First-principles data

[r2SCAN with HSE06 band edges] yttrium oxyfluoride (YOF) in P21/c, no. 14, yttrium-site zirconium, growth conditions most conducive to defect formation: formation energy (EF = Eg/2) = -0.71 eV